Simulation summary

Hf2CrPd (P4/mmm) by DFT-r2SCAN -> Hf 5d partial density of states at the Fermi level per eV per Hf atom 0.55, Cr 3d partial density of states at the Fermi level per eV per Cr atom 0.89, Pd 4d partial density of states at the Fermi level per eV per Pd atom 0.20
SrSbF (P21/m) by r²SCAN+rVV10 -> L* value 80, redness (a*) -2, CIE 1976 b* coordinate 12, CIELAB chroma C* 12
Y2ScRh3Ni3In3 (Imm2) by PET-OMAD-S (machine-learned potential) -> cell volume per atom 16.6 A^3/atom
CsTlTaSI5 (Imm2) by MACE-MPA-0 (machine-learned potential) (remark: doubtful: it relaxed to a cell whose proportions differ from the given one's by over 8%) -> highest Γ-point phonon frequency of the simulation cell 488.5 cm^-1, enthalpy of mixing ΔH_mix from the I4mm end members Cs2TaSI5 and Tl2TaSI5 2.141 meV/atom
K2Cu2HfTe4 (C222) by r²SCAN+rVV10 -> magnitude of e²qQ/h at the Hf site 472 MHz, frequency of the uppermost Hf NQR line 101 MHz, Te-site Vzz 16.1 ×10²¹ V/m², asymmetry parameter of the electric field gradient at Te 0.79
Tl8S3Cl2 (C2/m) by r²SCAN+rVV10 -> D_calc 7.53 g/cm³, E_hull (compound itself excluded from the hull) 54 meV/atom, energy of cohesion 2.97 eV atom⁻¹
Zr4Os2C (Fd-3m), recoil-free γ-ray resonance absorption by osmium-189 by DFT-r2SCAN -> osmium isomer shift δIS (rel. to Ir-189 source) -1.36 mm/s
Ca2Pd2Pt6P (Amm2) by DFT-r2SCAN -> Ca 3d partial density of states at the Fermi level per eV per Ca atom 0.095, Pd 4d partial density of states at the Fermi level per eV per Pd atom 0.31, Pt 5d partial density of states at the Fermi level per eV per Pt atom 0.42, P 3p partial density of states at the Fermi level per eV per P atom 0.25